Computed values

| Compound | Space group | Case | Method | Remark | Result |
|---|---|---|---|---|---|
| β-molybdenum digermanide | I4/mmm, No. 139 | $\mathrm{Cd_{Ge}}$, 25% Cd-doped | DFT (r2SCAN) | - | electronic density of states near the Fermi level (within about 0.4 eV) 0.543 states/eV per atom |
| sinoite (disilicon dinitride oxide) | - | nearest-neighbor $\mathrm{C_{N}}$–$\mathrm{C_{N}}$ pair | DFT (r2SCAN) | - | transition level ε(2+/0) measured from the VBM -0.18 eV; transition level ε(0/−) measured from the VBM 1.82 eV; transition level ε(−/2−) measured from the VBM 3.11 eV |
| ordered Sr$_{0.25}$Ca$_{1.75}$Ni | P1, No. 1 | - | DFT (r2SCAN) | - | unit-cell parameter a 7.255 Å; b-axis lattice constant 7.257 Å; lattice constant c 7.817 Å; crystallographic density D$_x$ 2.790 g/cc; average nearest-neighbor distance 2.719 Å; d$_{min}$(Ni–first shell) 2.317 Å |
| Ca4Ta2O9 | P21/c | Ta on Ca's site, site 2d at 0.5 0 0.5 | r2SCAN with HSE06 band edges | further charges may be stable | zero-phonon line for hole capture in charge state +2 4.69 eV; reorganisation energy λ for hole capture by a centre of charge +2 0.77 eV; mean phonon energy ħω for hole capture at q = +2 81 meV; lower bound on the HR factor for hole capture at charge +2 9.6; classical hole capture barrier from the configuration coordinate diagram (initial charge +2) 4.97 eV; luminescence band maximum for radiative capture of a hole by the defect with charge +2 3.92 eV |
| BaZr$_4$S$_8$ | R$\bar{3}$m, No. 166 | - | r2SCAN+rVV10 | - | Ba 5d partial density of states at the Fermi level per eV per Ba atom 0.15; Zr 4d partial density of states at the Fermi level per eV per Zr atom 0.87; S 3p partial density of states at the Fermi level per eV per S atom 0.10 |
| Pb$_6$S$_3$SeTe$_2$ | C2/m, No. 12 | - | DFT-PBEsol | - | lowest zone-center optical phonon frequency (negative if imaginary) 26.91 cm^-1 |
| CaAgIrF$_6$ | P$\bar{3}$1c, No. 163 | - | r2SCAN shifted to the HSE06 gap + SOC | - | refractive index n (λ → ∞) 1.62; optical permittivity ε$_{opt}$ 2.61; optical constant n at 589 nm 1.64; long-wavelength birefringence 0.035; refractive-index anisotropy at 589 nm 0.036; Abbe number V$_d$ 41 |
| LaNiAl$_4$ | Pmma, No. 51 | - | DFT (r2SCAN) | - | unscreened Drude plasma frequency ħω_p 3.18 eV; lowest bare plasma energy over all polarisations 2.83 eV; lowest plasmon energy 14.00 eV; solar absorptivity of the opaque material 40 %; T$_{vis}$ of a 10 nm film 15 %; hyperbolic spectral bandwidth Δ(ħω) 0.00 eV |